Cu2LiNaO4 (space group P-1)
functional: r²SCAN
conventional cell volume: 82.88 Å³
number of atoms in the cell: 8
volume per atom: 10.36 Å³

In2Ba3O6 (space group I4/mmm)
functional: PET-OMAD-S (machine-learned potential)
volume of the conventional unit cell (Z = 2): 377.8 Å³
volume per atom: 17.17 Å³

Al3PAs2 (space group P3m1)
functional: GGA-PBEsol
volume of the unit cell (Z = 1): 132.4 Å³
volume per atom: 22.07 Å³

Al4Ti2Ta (space group I4/mmm)
functional: optB88-vdW
unit cell volume: 228.7 Å³
number of atoms in the cell: 14

B11 TiAg (space group P4/nmm)
functional: GGA-PBE
conventional cell volume (4 atoms): 69.82 Å³
volume per atom: 17.46 Å³

SnGeO4 (space group Cmmm)
functional: rigid-ion Morse (force field)
conventional cell volume: 127.6 Å³
number of formula units Z: 2

Sr2LuMn2FeO9 (space group P-3c1)
functional: r2SCAN+U
unit cell volume (30 atoms): 332.1 Å³

PbCdF6 (space group R-3)
functional: GGA-PBEsol
cell volume (hexagonal axes, Z = 3): 391.4 Å³

L12 Cu3Au
functional: r²SCAN
volume of the conventional unit cell (Z = 1): 52.19 Å³

Sr2Pb (space group Pnma)
functional: r2SCAN+rVV10
unit cell volume (Z = 4): 460.4 Å³

Al2NP (space group Pmc21)
functional: WC
unit cell volume: 118.1 Å³
number of atoms in the cell: 8

RaBaSe2 (space group R-3m)
functional: vdW-DF-cx
unit cell volume (hexagonal axes): 443.5 Å³
number of formula units Z: 3

Ge11Sn (space group Cm)
functional: GFN1-xTB (tight binding)
conventional cell volume (24 atoms): 598.4 Å³

BiSn2PSe5 (space group Cmc21)
functional: GGA-PBEsol
conventional cell volume (36 atoms): 958.4 Å³
volume per atom: 26.62 Å³

Ni2NbSi2 (space group I4/mmm)
functional: SevenNet-l3i5 (machine-learned potential)
cell volume V (10 atoms): 130.9 Å³

HfCdO3 (space group R3c)
functional: vdW-DF2
cell volume (hexagonal axes): 412.0 Å³
number of atoms in the cell: 30
volume per atom: 13.73 Å³

Mo5W7 (space group C2/m)
functional: r²SCAN
cell volume: 379.2 Å³
number of formula units Z: 2

CrB-type YGe (space group Cmcm)
functional: r²SCAN
unit-cell volume: 181.9 Å³
number of atoms in the cell: 8

TiSi (space group Cmmm)
functional: PET-OMat-S (machine-learned potential)
cell volume (Z = 2): 58.46 Å³

Li4Cs2Br5Cl (space group I-42m)
functional: PET-OMAD-S (machine-learned potential)
unit cell volume (24 atoms): 674.5 Å³

SnTi2S3Se3 (space group P3m1)
functional: r2SCAN+rVV10
conventional cell volume (9 atoms): 198.3 Å³
volume per atom: 22.03 Å³

MgTe (space group P4/nmm)
functional: HSE06+D3
volume of the conventional unit cell: 125.0 Å³
number of formula units Z: 2
volume per atom: 31.24 Å³

NaC (space group Immm)
functional: BEEF-vdW
unit cell volume: 144.9 Å³
number of atoms in the cell: 8

Al20Ti2La (space group Fd-3m)
functional: GGA-PBEsol
unit cell volume (184 atoms): 3139 Å³
volume per atom: 17.06 Å³